DFT results

Q: What does DFT-r2SCAN give for V2FeCo (P4/mmm, no. 123)?
A: The plasma energy ħω_p is 4.11 eV, the square root of the mean-square Fermi velocity is 3.09 ×10⁵ m/s, the interconnect figure of merit ρλ is 9.65 ×10⁻¹⁶ Ω m², the lowest plasma frequency ωp is 4.09 eV, the largest principal plasma frequency is 4.15 eV and the resistivity scaling figure of merit ρλ for the best axis is 9.56 ×10⁻¹⁶ Ω m².

Q: What does DFT-HSE06 give for TlBiGeS3 (P21/m, no. 11)?
A: The calculated direct band gap is 1.52 eV, the calculated band gap with SOC is 0.76 eV and the calculated direct gap Eg,dir with spin-orbit coupling included is 1.17 eV.